beryllium telluride (No. 216)
functional: DFT (PBE)
calculated minimum direct band gap: 3.63 eV
measured: smallest direct gap 4.1 eV (298 K)